Al<sub>3</sub>BP<sub>4</sub> (space group P-43m) by r²SCAN+D4 -> volume of the unit cell (8 atoms) 143.8 Å³
Ca<sub>2</sub>SrTe<sub>3</sub> (space group Immm) by DFT-PBEsol -> unit cell volume 393.5 Å³, number of formula units Z 2
Au5Bi (space group R32) by PET-OMAD-S (machine-learned potential) -> unit cell volume (hexagonal axes, 18 atoms) 336.7 Å³
Th<sub>3</sub>AsN<sub>3</sub> (space group R-3) by DFT-r2SCAN -> unit-cell volume (hexagonal axes) 914.3 Å³, number of formula units Z 6, volume per atom 21.77 Å³
WNbTa<sub>4</sub> (space group C2/m) by rev-vdW-DF2 -> cell volume V (Z = 2) 211.1 Å³, volume per atom 17.59 Å³
Y3LiCu2 (space group P4/mmm) by PET-MAD-S 1.6 (machine-learned potential) -> unit cell volume (Z = 1) 133.2 Å³, volume per atom 22.19 Å³
Au<sub>2</sub>GdSi<sub>2</sub> (space group I4/mmm) by DFT-r2SCAN -> volume of the unit cell (Z = 2) 185.4 Å³
sodium octaborate (Na<sub>2</sub>B<sub>8</sub>O<sub>13</sub>) (space group P2<sub>1</sub>/c) by DFT-r2SCAN -> cell volume 958.6 Å³, number of formula units Z 4
C<sub>8</sub>H<sub>10</sub>N<sub>4</sub>O<sub>2</sub> (space group P2<sub>1</sub>/c) by r²SCAN+rVV10 -> cell volume V (48 atoms) 404.2 Å³
ferrous fluoride (FeF<sub>2</sub>) (space group P4<sub>2</sub>/mnm) by HSEsol -> unit cell volume 71.10 Å³, number of formula units Z 2
Mn<sub>3</sub>Nb<sub>2</sub>Te (space group C2) by DFT-r2SCAN -> unit cell volume 191.9 Å³, number of atoms in the cell 12
HoYAc2O6 (space group P21/c) by DFT-r2SCAN -> unit-cell volume 318.0 Å³, number of atoms in the cell 20